Sc6SeS3 (P21/m) by r2SCAN => log moment slope with log volume 2.40, hydrostatic bulk modulus 86.2 GPa
LaNi4Au (P-6m2) by r2SCAN => log moment slope with log volume 1.87, hydrostatic bulk modulus 139 GPa